CuNiCl<sub>4</sub> (#65) was studied in AM05 (remark: doubtful: it relaxed to a cell whose proportions differ from the given one's by over 8%; another spin order may be lower), where its magnetic moment equals 1.05 μB per formula unit.